First-principles data

Calculations on Mg₉Si₅ in #167 with r2SCAN yield an onset of interband transitions of 0.38 eV, a solar absorptivity of the opaque material of 41 %, a visible light transmission (VLT) through a 10 nm film of 9 %, a width of the hyperbolic region of 0.00 eV and a mean interband ε″ (800–2500 nm) of 8.9. With r²SCAN+DMFT at 600 K with a fixed double counting, we obtain for Ti2In2N in R-3m a magnetic-ion share of the DMFT DOS at the gap edge where that share is smaller (0 if gapless or if a wide band sets the gap) of 0.00 %. With SevenNet-l3i5 (machine-learned potential), we obtain for BeCd₄Se₂Te₃ in #8 a bulk modulus of 40 GPa. Calculations on a (0 0 1) slab of NbPt₂Pd₆ in #12 (11.8 Å slab) with HSE06 yield a vacuum work function of 4.95 eV. With r²SCAN+rVV10, we obtain for indium monotelluride in #187 (calculated at 600 K) a frequency below which phonons contribute 50% of κL of 31 cm^-1 and a frequency below which phonons contribute 90% of κL of 58 cm^-1. With r2SCAN, we obtain for Zr₂Ti₂C₃As in #194 an average volume per atom of 13.2 Å3/atom. With r2SCAN, we obtain for Cs4BaCa3F12 in Im-3m a minimum calcium–fluorine bond distance d_min of 2.17 Å, a minimum barium–fluorine bond distance d_min of 2.48 Å and a minimum cesium–fluorine bond distance d_min of 3.29 Å. With r2SCAN, we obtain for Ca₄Ag₂O in #139 an electron occupation of the 4d subshell per silver atom of 9.9, an Ag 4d-band center vs. EF (occupied states) of -5.26 eV, an electron occupation of the 2p subshell per oxygen atom of 5.4 and an O 2p-band center vs. EF (occupied states) of -4.75 eV. Calculations on Ce4MnBr5 in C2/m with r²SCAN+rVV10 yield a largest spin magnetic moment in an atom-centered sphere of 2.30 μB. With r²SCAN+rVV10, we obtain for Tl₂CuHgCl₅ in #36 an average volume per atom of 25.7 Å3/atom. With r2SCAN, we obtain for YMn₄Al₈ in #139 a bulk modulus of 96 GPa. With optB88-vdW, we obtain for Pd2TiIn in Fm-3m a net magnetic moment μ of 0.00 μ_B/atom. Calculations on ZnSe/Hg0.25Cd0.125Mg0.625S on ZnSe(001) with HSE06 with spin–orbit coupling yield a conduction band discontinuity ΔEc (positive if higher in Hg₀.₂₅Cd₀.₁₂₅Mg₀.₆₂₅S) of -0.458 eV, a valence band discontinuity ΔEv (positive if higher in ZnSe) of 0.794 eV, a theoretical band gap Eg of ZnSe of 2.32 eV and a theoretical band gap Eg of Hg₀.₂₅Cd₀.₁₂₅Mg₀.₆₂₅S of 2.66 eV. Calculations on ordered Ta₂.₅Nb₂.₅Mn in #25 (Pmm2-type order, 52% pairs of dissimilar atoms) with r2SCAN yield an average volume per atom of 16.8 Å3/atom. With r2SCAN, we obtain for YAl3O6 in C2/c an electron occupation of the 4d subshell per yttrium atom of 1.1, a VBM-referenced center of mass of the occupied Y 4d partial DOS of -2.76 eV, an electron occupation of the 3p subshell per aluminum atom of 0.7, a VBM-referenced center of mass of the occupied Al 3p partial DOS of -3.55 eV, an electron occupation of the 2p subshell per oxygen atom of 5.1 and a VBM-referenced center of mass of the occupied O 2p partial DOS of -2.40 eV. Calculations on BaMgBiSb in #139 with r²SCAN+rVV10 yield a minimum magnesium–antimony bond distance d_min of 2.89 Å, a Bi–Bi nearest-neighbor distance of 3.27 Å and a minimum barium–bismuth bond distance d_min of 3.64 Å.